DFT results

AcPuO4(OH)2 (space group P-1, no. 2); r2SCAN+U; volume of the unit cell: 126.5 Å³; number of formula units Z: 1
KMo6Se2S10 (space group P-1, no. 2); DFT (r2SCAN); volume of the unit cell (Z = 1): 451.4 Å³
Ca2ICl3 (space group Cm, no. 8); rVV10; volume of the unit cell: 753.6 Å³; number of formula units Z: 4
Al4P3As (space group P-4m2, no. 115); DFT-PBE; volume of the unit cell: 172.5 Å³; number of atoms in the cell: 8
CsCl-type RuSi (space group Pm-3m); DFT-PBE; volume of the unit cell (2 atoms): 25.33 Å³
Cs3LuI6 (space group C2, no. 5); r2SCAN+rVV10; volume of the unit cell (Z = 2): 1127 Å³
MnCu2B4 (space group Immm, no. 71); MACE-MPA-0 (machine-learned potential) (remark: doubtful: it relaxed to a cell whose proportions differ from the given one's by over 8%); volume of the unit cell (14 atoms): 115.8 Å³
Zn4OTe3 (space group P-43m, no. 215); DFT-PBEsol; volume of the unit cell (Z = 1): 184.4 Å³; volume per atom: 23.06 Å³
monoclinic K2TeBr6 (space group P21/c); HSEsol; volume of the unit cell: 610.9 Å³; number of atoms in the cell: 18
PbBrCl (lead bromide chloride) (space group P-62m, no. 189); r2SCAN+rVV10; volume of the unit cell (Z = 3): 240.1 Å³
La2SiC (space group P21/m, no. 11); DFT (r2SCAN); volume of the unit cell: 200.0 Å³; number of formula units Z: 2
La3Th4Ga3 (space group P63mc, no. 186); DFT (r2SCAN); volume of the unit cell (Z = 2): 595.6 Å³; volume per atom: 29.78 Å³
HfNiSi4 (space group P2/c); MACE-MPA-0 (machine-learned potential); volume of the unit cell: 181.4 Å³; number of formula units Z: 2; volume per atom: 15.12 Å³
BiSb3Ge2O10 (space group P1); MACE-MPA-0 (machine-learned potential); volume of the unit cell (Z = 1): 249.8 Å³
Rh2CdZn3 (space group Cmmm, no. 65); hybrid DFT (HSE06); volume of the unit cell (12 atoms): 175.8 Å³
Sn2In2Te5 (space group P-3m1, no. 164); DFT (LDA); volume of the unit cell (Z = 1): 268.4 Å³; volume per atom: 29.82 Å³